formula & space group & method & result \\
\hline
rhombohedral Ca1 Sr4 Te8 Y3 & R-3m & r²SCAN+rVV10 & volume of the unit cell (hexagonal axes) 1569 Å³; number of formula units Z 3; volume per atom 32.68 Å³ \\
tetragonal nickel(II) sulfide & P42/mmc & PET-OMat-S (machine-learned potential) & unit-cell volume 63.34 Å³; number of atoms in the cell 4 \\
monoclinic Pb3 S1 Se4 Sn2 & Cm & MACE-MPA-0 (machine-learned potential) & volume of the conventional unit cell 575.2 Å³; number of formula units Z 2 \\
K2BaCd2O4 & C2/m & r2SCAN & unit cell volume (18 atoms) 357.5 Å³ \\
tetragonal Co1 Nd1 Si1 & P4/nmm & PBEsol & cell volume V 109.8 Å³; number of formula units Z 2 \\
trigonal As6 Bi1 Cs3 Se12 & P-3 & r2SCAN & conventional cell volume 745.9 Å³; number of formula units Z 1 \\
orthorhombic Bi2 La3 Te1 & Immm & r²SCAN+rVV10 & cell volume (Z = 2) 426.6 Å³; volume per atom 35.55 Å³ \\
monoclinic Fe2 Ir1 O9 Sr3 & C2/m & r²SCAN+U & unit-cell volume 731.4 Å³; number of formula units Z 4 \\